Calculated properties

crystal	symmetry	theory	result
Cs4HgBiP	No. 160	PBE	volume of the unit cell (hexagonal axes, Z = 3) 1113 Å³; volume per atom 53.00 Å³
BaPtSn3	No. 107	PBEsol	unit cell volume 264.2 Å³; number of formula units Z 2
InGaAs2	No. 26	r2SCAN	unit cell volume (8 atoms) 204.0 Å³; volume per atom 25.50 Å³
Tl4Dy3TmS8	No. 166	r²SCAN+rVV10	unit cell volume (hexagonal axes) 1222 Å³; number of atoms in the cell 48
MoCr47C48	No. 189	PBEsol	volume of the conventional unit cell 777.6 Å³; number of formula units Z 1; volume per atom 8.100 Å³
BiFe2O5	Pbam	r²SCAN+U	cell volume V (Z = 4) 385.3 Å³
Fe2CoNi3	No. 65	PBEsol	cell volume (12 atoms) 128.1 Å³
Cs2SnICl3	No. 36	r²SCAN+rVV10	volume of the unit cell 1111 Å³; number of atoms in the cell 28